formula, space group, case, functional, binding energy for single-Mg insertion [eV], intercalation voltage for one added Mg atom [V], excess volume of the cell with one added Mg atom over the pristine cell [Å3], M_tot(host cell + one Mg atom) − M_tot(host cell) [μB]
Ni3Si2, Cmcm, magnesium interstitial, r2SCAN, -1.11, -0.55, 11.8, 0.00